First-principles data

r²SCAN run on Mg4ZrPd5 [P4/mmm] finished: magnetic moment = 0.00 μB per formula unit
LDA run on orthorhombic Fe₅Mn₃ [Cmm2, No. 35] (remark: another spin order may be lower) finished: magnetic moment = 12.02 μB per formula unit
PBEsol run on monoclinic MnCuBaS₃ [P2₁/m, No. 11] (remark: another spin order may be lower) finished: magnetic moment = 3.97 μB per formula unit
r²SCAN run on hexagonal NiCo₂Fe [P6̄m2, No. 187] (remark: another spin order may be lower) finished: magnetic moment = 7.00 μB per formula unit
r²SCAN run on trigonal CuLiNaF₆ [P3̄1m, No. 162] (remark: another spin order may be lower) finished: magnetic moment = 0.59 μB per formula unit
r2SCAN+rVV10 run on tetragonal cobalt monoarsenide [I4/mmm, No. 139] finished: magnetic moment = 0.00 μB per formula unit
r2SCAN+rVV10 run on cubic BaP [Fm3̄m, No. 225] finished: magnetic moment = 0.99 μB per formula unit
LDA run on tetragonal CoPt₂Fe₉ [P4/mmm, No. 123] (remark: another spin order may be lower) finished: magnetic moment = 26.26 μB per formula unit
HSE06 run on orthorhombic VSnO₄ [Cmmm, No. 65] (remark: the magnetic order is undecided) finished: magnetic moment = 1.00 μB per formula unit
PBE run on orthorhombic NiLa₃Ge₆ [Cmcm, No. 63] finished: magnetic moment = 0.00 μB per formula unit
rev-vdW-DF2 run on trigonal CrHf₃Se₈ [P3̄m1, No. 164] (remark: another spin order may be lower) finished: magnetic moment = 2.49 μB per formula unit
r²SCAN run on tetragonal Mn₂GeTe₂F₂ [P4̄m2, No. 115] finished: magnetic moment = 0.00 μB per formula unit
HSE06 run on trigonal GaNiTlF₆ [P312, No. 149] (remark: another spin order may be lower) finished: magnetic moment = 2.00 μB per formula unit
r2SCAN+rVV10 run on tetragonal caesium azide finished: magnetic moment = 0.00 μB per formula unit
r2SCAN+rVV10 run on Cs2MnAuAs [P4/nmm] finished: magnetic moment = 0.00 μB per formula unit
r²SCAN run on monoclinic GaZnLiSe₃ [Cm, No. 8] finished: magnetic moment = 0.00 μB per formula unit
r²SCAN run on hexagonal SrB₃F₁₂ [P6₃/m, No. 176] finished: magnetic moment = 1.00 μB per formula unit
PBEsol run on trigonal Re₂Nb₂STe₇ [P3m1, No. 156] (remark: doubtful; another spin order may be lower) finished: magnetic moment = 0.55 μB per formula unit
HISS run on Ca2FeO3Br [P4/nmm] (remark: not the ground state) finished: magnetic moment = 5.00 μB per formula unit
PBEsol run on cubic Fe₄MnTi [F4̄3m, No. 216] finished: magnetic moment = 9.62 μB per formula unit
r2SCAN+rVV10 run on rhombohedral KSbTe₂ [R3̄m, No. 166] finished: magnetic moment = 0.00 μB per formula unit
PBEsol run on monoclinic PtCo₂Ir [C2/m, No. 12] (remark: another spin order may be lower) finished: magnetic moment = 3.98 μB per formula unit
r2SCAN+rVV10 run on tetragonal La₂Ge₂Br [I4₁/amd, No. 141] finished: magnetic moment = 0.00 μB per formula unit
r²SCAN run on beta-barium fluorozirconate finished: magnetic moment = 0.00 μB per formula unit
r²SCAN run on W2MoCrN4 [P-6] (remark: doubtful; another spin order may be lower) finished: magnetic moment = 1.52 μB per formula unit
r²SCAN run on monoclinic PtIr₂Fe [C2/m, No. 12] finished: magnetic moment = 0.00 μB per formula unit
LDA run on cubic NiVSi [F4̄3m, No. 216] (remark: another spin order may be lower) finished: magnetic moment = 0.80 μB per formula unit
r2SCAN+U run on triclinic V₄NbPa₃ThSi₃O₂₈ [P1, No. 1] finished: magnetic moment = 0.00 μB per formula unit
r²SCAN run on tetragonal Cr₁₂Ga₂Mg₃Se₂₄ [I4̄m2, No. 119] finished: magnetic moment = 36.00 μB per formula unit
r²SCAN run on monoclinic PuU₂PaAs₄ [P2/m, No. 10] finished: magnetic moment = 1.22 μB per formula unit
r2SCAN+rVV10 run on trigonal Cu₂PbGeS₄ [P3₁21, No. 152] finished: magnetic moment = 0.00 μB per formula unit
r2SCAN+rVV10 run on C8H10Mn3N8O10 [P21/c] finished: magnetic moment = 0.00 μB per formula unit